Formula  Space group  Method  Unit-cell volume (Z = 4) [Å³]
monoclinic Be2MgTe3  Cc  HSE06 hybrid DFT  617.0
monoclinic Eu2O6S  C2/c  r2SCAN meta-GGA  447.8